{"formula": "Al2Co3Ge2", "sg": "Immm", "case": "(100) biaxial strain, ε = +0.5%", "xc": "CHGNet 0.3.0 (machine-learned potential)", "cell volume per atom [Å³ per atom]": 13.1}
{"formula": "beta-tripotassium hexafluoroaluminate", "xc": "DFT (r2SCAN)", "energy of cohesion [eV/atom]": 4.58}
{"formula": "Hf4GeP", "sg": "P4/mcc", "xc": "DFT (r2SCAN)", "remark": "metallic, and in good metals electrons carry most of the heat", "ratio of bulk to shear moduli (K/G)": 1.41, "longitudinal speed of sound [km s⁻¹]": 4.85, "transverse sound velocity [km s⁻¹]": 2.93, "average sound speed v_avg [km s⁻¹]": 3.24, "θD [K]": 365, "κ_min [W/mK]": 0.85}
{"formula": "H8I6N2Re", "sg": "P4/mnc", "xc": "r2SCAN+rVV10", "hole effective mass mh* in the (001) plane [m₀]": 2.7, "hole eff. mass (c direction) [m₀]": 23}
{"formula": "ZnTiF6", "sg": "R-3", "xc": "DFT (r2SCAN)", "temperature derivative of the conduction band minimum energy at 300 K without thermal expansion [meV/K]": -0.95, "zero-point renormalization of the conduction band minimum at fixed lattice parameters [meV]": -739, "electron–phonon renormalisation of the conduction band minimum at 300 K with fixed lattice parameters [meV]": -909}
{"formula": "Ag4Au2InSn", "sg": "P3m1", "case": "1/1 SL", "xc": "PET-OMAD-S (machine-learned potential)", "cell volume per atom [Å³ per atom]": 18.5}
{"formula": "Ba3O5SeTl2", "sg": "P4/mmm", "xc": "DFT (PBEsol)", "c44 [GPa]": 14.86, "Poisson's ratio (Voigt–Reuss–Hill average)": 0.349, "aggregate compressional wave velocity VP [km s⁻¹]": 3.501, "isotropic aggregate VS [km s⁻¹]": 1.686, "elastic-constant Debye temperature TD [K]": 208.9}
{"formula": "BGO (BGO)", "case": "Bi interstitial (Bi_i)", "xc": "r2SCAN with HSE06 band edges", "number of singly occupied orbitals in the +3 charge state": 0.00, "number of singly occupied orbitals in the +1 charge state": 0.00, "number of singly occupied orbitals in the -1 charge state": 0.00, "number of singly occupied orbitals in the -2 charge state": 1, "number of singly occupied orbitals in the -3 charge state": 0.00}
{"formula": "Cr4La4SSe", "sg": "C2/m", "xc": "hybrid DFT (HSE06)", "remark": "not the ground state; doubtful", "D(E) averaged from about 0.2 eV below to about 0.2 eV above EF [states/eV per atom]": 0.436}
{"formula": "Mg2NSc6", "sg": "Fm-3m", "xc": "hybrid DFT (HSE06)", "cell volume per atom [Å³ per atom]": 21.2}
{"formula": "Ca4PtGe3", "sg": "Imm2", "xc": "DFT (r2SCAN)", "mean formation energy of a set of vacancies [eV]": 1.40}
{"formula": "La4Rh2Ag5", "sg": "P2/m", "xc": "DFT (r2SCAN)", "ε2^inter(0.5 eV)": 79, "ε2^inter(0.75 eV)": 48, "ε2^inter(1 eV)": 39, "ε2^inter(1.25 eV)": 27, "ε2^inter(1.5 eV)": 21, "ε2^inter(2 eV)": 15}
{"formula": "BiZnO3", "sg": "R3", "case": "holes", "xc": "r2SCAN + SOC", "remark": "The undoped crystal's own electrons and holes change the coefficient by 10 μV/K or more up to 10¹⁸ per cm³ at 600 K and up to 10¹⁹ at 900 K, and the second set's often at heavier doping and lower temperature too. Those values, of which some even have their sign reversed, hang on the gap, and on giving electrons and holes the same relaxation time. r2SCAN usually makes a gap too narrow. HSE06 gives these bands a gap of 1.46 eV", "thermoelectric power at 900 K and a carrier density of 1e+18 cm⁻³ [μV/K]": -145, "thermoelectric power at 900 K and a carrier density of 1e+19 cm⁻³ [μV/K]": 354, "thermoelectric power at 900 K and a carrier density of 1e+20 cm⁻³ [μV/K]": 403, "thermoelectric power at 900 K and a carrier density of 1e+21 cm⁻³ [μV/K]": 207}
{"formula": "I8In4LaRb", "sg": "I-4", "xc": "an optimally tuned hybrid with spin-orbit coupling", "theoretical bandgap energy [eV]": 3.29}
{"formula": "CoMgMnPt", "sg": "P-42m", "case": "(100) biaxial strain, ε = -1%", "xc": "r2SCAN+rVV10", "theoretical bandgap energy [eV]": 0.00}
{"formula": "KGeBr3 (potassium germanium tribromide)", "sg": "P2_1/m", "xc": "r2SCAN+rVV10", "Vzz at the K nucleus [×10²¹ V/m²]": -0.69, "asymmetry parameter of the electric field gradient at K": 0.15, "magnitude of e²qQ/h at the K site [MHz]": 1.00, "frequency of the uppermost K NQR line [MHz]": 0.503, "Vzz at the Ge nucleus [×10²¹ V/m²]": -8.40, "asymmetry parameter of the electric field gradient at Ge": 0.08}
{"formula": "LaPd3(110) (Pm-3m) on a TiS3(001) (P2_1/m) substrate", "xc": "r2SCAN+rVV10", "shortest film–substrate distance [Å]": 2.36, "interfacial dipole shift [eV]": -1.50}
{"formula": "LaPd2ZnGa", "sg": "I-4m2", "xc": "DFT (r2SCAN)", "orbital-resolved DOS at EF for La 5d (eV⁻¹ per La atom)": 0.80, "orbital-resolved DOS at EF for La 4f (eV⁻¹ per La atom)": 0.12, "orbital-resolved DOS at EF for Pd 4d (eV⁻¹ per Pd atom)": 0.20, "orbital-resolved DOS at EF for Zn 3d (eV⁻¹ per Zn atom)": 0.008, "orbital-resolved DOS at EF for Ga 4s (eV⁻¹ per Ga atom)": 0.073, "orbital-resolved DOS at EF for Ga 4p (eV⁻¹ per Ga atom)": 0.69}
{"formula": "Mg2Rh2Zn3", "sg": "C2/m", "xc": "DFT (r2SCAN)", "colour parameter L*": 79, "a* (CIELAB colour)": -2, "CIELAB b* (+ yellow, − blue)": 13, "CIE 1976 a,b chroma": 13}
{"formula": "Mg2Bi", "sg": "I4/mmm", "case": "no spin", "xc": "r2SCAN+rVV10", "theoretical bandgap energy [eV]": 0.00}
{"formula": "VW2Pd12", "sg": "I4/m", "xc": "mBEEF", "remark": "doubtful: it includes the strain energy of another functional's geometry", "E_f [eV/atom]": -0.16}
{"formula": "(11-20) AuGaZr surface", "sg": "P6_3mc", "case": "film thickness 4.4 Å", "xc": "PET-OMat-S (machine-learned potential)", "surface energy γ [J/m²]": 1.34}
{"formula": "Cs2CaVCl6", "sg": "Fm-3m", "xc": "r2SCAN+U+rVV10", "Vzz at the Cs nucleus [×10²¹ V/m²]": 0.00, "Vzz at the Ca nucleus [×10²¹ V/m²]": 0.00, "Vzz at the V nucleus [×10²¹ V/m²]": 0.006, "asymmetry parameter of the electric field gradient at V": 0.00, "magnitude of e²qQ/h at the V site [MHz]": 0.0070, "frequency of the uppermost V NQR line [MHz]": 0.0015}
{"formula": "Cs2ThTe3", "sg": "C2/m", "xc": "r2SCAN+rVV10", "energy separation between the two highest valence bands [eV]": 0.06}